{"formula": "Sr3CaCu4O8", "sg": "Pmmm", "xc": "r²SCAN", "effective mass of electrons [mₑ]": 0.76}
{"formula": "monoclinic AgCl4CoRb", "sg": "P2_1/m, No. 11", "xc": "r2SCAN+U+rVV10", "effective mass of electrons [mₑ]": 17.00}
{"formula": "trigonal AcAlO6Os", "sg": "P312, No. 149", "xc": "r²SCAN", "effective mass of electrons [mₑ]": 2.90}
{"formula": "orthorhombic In2O6Te", "sg": "Pnnm, No. 58", "xc": "r²SCAN", "effective mass of electrons [mₑ]": 0.31}
{"formula": "K3Na(BO3)2", "sg": "P-3m1", "xc": "r²SCAN", "effective mass of electrons [mₑ]": 9.30}
{"formula": "orthorhombic CaO3Te", "sg": "Pnma, No. 62", "xc": "r²SCAN", "effective mass of electrons [mₑ]": 1.40}
{"formula": "SrCdP2O7", "sg": "P21/c", "xc": "r²SCAN", "effective mass of electrons [mₑ]": 0.59}
{"formula": "rhombohedral BaCoLa2O12SrTe2", "sg": "R3, No. 146", "xc": "GGA-PBEsol", "remark": "doubtful: the gap is so narrow that the bands may be inverted", "effective mass of electrons [mₑ]": 5.22}
{"formula": "monoclinic Br6CsIn5", "sg": "C2/m, No. 12", "xc": "r2SCAN+rVV10", "effective mass of electrons [mₑ]": 0.43}
{"formula": "monoclinic Br2ClSc2", "sg": "C2/m, No. 12", "xc": "r2SCAN+rVV10", "effective mass of electrons [mₑ]": 2.40}
{"formula": "triclinic C18H16BrFO2", "sg": "P1, No. 1", "xc": "r2SCAN+rVV10", "effective mass of electrons [mₑ]": 7.00}
{"formula": "C6H4S4", "sg": "P-1", "xc": "r2SCAN+D3(BJ)", "remark": "doubtful", "effective mass of electrons [mₑ]": 2.90}